{"formula": "TiGeTe", "sg": "#129", "xc": "r2SCAN+rVV10", "DOS at the Fermi level (SOC included) [per eV per atom]": 0.25}
{"formula": "PdPtB", "sg": "#31", "xc": "DFT (r2SCAN)", "DOS at the Fermi level (SOC included) [per eV per atom]": 0.27}
{"formula": "Ir₅CuGa₄", "sg": "#123", "xc": "DFT (r2SCAN)", "DOS at the Fermi level (SOC included) [per eV per atom]": 0.27}
{"formula": "InRh₂Te₃", "sg": "#164", "xc": "DFT (r2SCAN)", "DOS at the Fermi level (SOC included) [per eV per atom]": 0.62}
{"formula": "Mg₆AuZn₅", "sg": "#10", "xc": "DFT (r2SCAN)", "DOS at the Fermi level (SOC included) [per eV per atom]": 0.27}
{"formula": "Mg₂RhIr₅B₂", "sg": "#127", "xc": "DFT (r2SCAN)", "DOS at the Fermi level (SOC included) [per eV per atom]": 0.57, "binding energy per atom relative to free atoms (SOC included) [eV atom⁻¹]": 5.65}
{"formula": "Ta₄Nb₂C₃As₃", "sg": "#15", "xc": "DFT (r2SCAN)", "DOS at the Fermi level (SOC included) [per eV per atom]": 0.30}
{"formula": "tantalum monoboride (TaB)", "sg": "#63", "xc": "DFT (r2SCAN)", "DOS at the Fermi level (SOC included) [per eV per atom]": 0.19, "binding energy per atom relative to free atoms (SOC included) [eV atom⁻¹]": 7.74}
{"formula": "GdZrAu₂Ga₂", "sg": "#187", "xc": "DFT (r2SCAN)", "DOS at the Fermi level (SOC included) [per eV per atom]": 0.43}
{"formula": "Mg₂RhAu", "sg": "#123", "xc": "DFT (r2SCAN)", "DOS at the Fermi level (SOC included) [per eV per atom]": 0.23}
{"formula": "Pd₂PtAg₂Au₂", "sg": "#12", "xc": "DFT (r2SCAN)", "DOS at the Fermi level (SOC included) [per eV per atom]": 0.41}
{"formula": "Fe₂CoSn₃", "sg": "#65", "xc": "DFT (r2SCAN)", "DOS at the Fermi level (SOC included) [per eV per atom]": 0.57}
{"formula": "Tb₄HfAl₁₅", "sg": "#166", "xc": "DFT (r2SCAN)", "DOS at the Fermi level (SOC included) [per eV per atom]": 0.26}
{"formula": "Ru₂HfGa", "sg": "#123", "xc": "DFT (r2SCAN)", "DOS at the Fermi level (SOC included) [per eV per atom]": 0.51}
{"formula": "Ca₂NiCu₃Sn₄", "sg": "#115", "xc": "DFT (r2SCAN)", "DOS at the Fermi level (SOC included) [per eV per atom]": 0.44}
{"formula": "Sc₃AuC", "sg": "#174", "xc": "DFT (r2SCAN)", "DOS at the Fermi level (SOC included) [per eV per atom]": 0.79}
{"formula": "Ca₃Sc₂HfAs₆", "sg": "#12", "xc": "DFT (r2SCAN)", "DOS at the Fermi level (SOC included) [per eV per atom]": 0.36}
{"formula": "Sc₄Mg₂Hf", "sg": "#65", "xc": "DFT (r2SCAN)", "DOS at the Fermi level (SOC included) [per eV per atom]": 0.85, "binding energy per atom relative to free atoms (SOC included) [eV atom⁻¹]": 3.56}
{"formula": "MgZrNiPt", "sg": "#216", "xc": "DFT (r2SCAN)", "DOS at the Fermi level (SOC included) [per eV per atom]": 0.44, "binding energy per atom relative to free atoms (SOC included) [eV atom⁻¹]": 4.94}
{"formula": "Au₂Ge", "sg": "#12", "xc": "DFT (r2SCAN)", "DOS at the Fermi level (SOC included) [per eV per atom]": 0.36}
{"formula": "BaCuSn₂Se₄", "sg": "#63", "xc": "r2SCAN+rVV10", "DOS at the Fermi level (SOC included) [per eV per atom]": 0.30}
{"formula": "Li2PbIrBr8", "sg": "P2/m", "xc": "r2SCAN+rVV10", "DOS at the Fermi level (SOC included) [per eV per atom]": 0.43}
{"formula": "La2Pt4Ge3As", "sg": "P-4m2", "xc": "DFT (r2SCAN)", "DOS at the Fermi level (SOC included) [per eV per atom]": 0.59}
{"formula": "Sr2IrZn3", "sg": "Fmmm", "xc": "DFT (r2SCAN)", "DOS at the Fermi level (SOC included) [per eV per atom]": 0.59}
{"formula": "Sr₂Ir₂Cu", "sg": "#71", "xc": "DFT (r2SCAN)", "DOS at the Fermi level (SOC included) [per eV per atom]": 0.34}
{"formula": "MnCuAu2", "sg": "I4/mmm", "xc": "DFT (r2SCAN)", "DOS at the Fermi level (SOC included) [per eV per atom]": 0.32}
{"formula": "La₂Pt₃ZnSi₄", "sg": "#115", "xc": "DFT (r2SCAN)", "DOS at the Fermi level (SOC included) [per eV per atom]": 0.35, "binding energy per atom relative to free atoms (SOC included) [eV atom⁻¹]": 5.39}
{"formula": "Au₆Sn₂Bi", "sg": "#15", "xc": "DFT (r2SCAN)", "DOS at the Fermi level (SOC included) [per eV per atom]": 0.35}
{"formula": "Mn₂PdTe₄", "sg": "#12", "xc": "DFT (r2SCAN)", "DOS at the Fermi level (SOC included) [per eV per atom]": 0.43}
{"formula": "Cr₅RhIr₆", "sg": "#71", "xc": "DFT (r2SCAN)", "DOS at the Fermi level (SOC included) [per eV per atom]": 0.84, "binding energy per atom relative to free atoms (SOC included) [eV atom⁻¹]": 5.33}
{"formula": "Sr₂AuAl₇", "sg": "#115", "xc": "DFT (r2SCAN)", "DOS at the Fermi level (SOC included) [per eV per atom]": 0.22}
{"formula": "YAu2Si", "sg": "Pnma", "xc": "DFT (r2SCAN)", "DOS at the Fermi level (SOC included) [per eV per atom]": 0.30}